Calculated properties

| formula | symmetry | functional | result |
|---|---|---|---|
| tetragonal GeHf$_2$O$_8$Si | I$\bar{4}$, No. 82 | SevenNet-l3i5 (machine-learned potential) | cell volume V 245.3 Å³; number of atoms in the cell 24; volume per atom 10.22 Å³ |
| tetragonal GeN$_8$Si$_4$Ti | I$\bar{4}$, No. 82 | GFN1-xTB (tight binding) | cell volume V (Z = 2) 298.5 Å³ |